{"compound": "Sr₂Al₂SiO₇", "space_group": "P2₁", "method": "r²SCAN", "unit cell volume [Å³]": 323.8, "number of formula units Z": 2}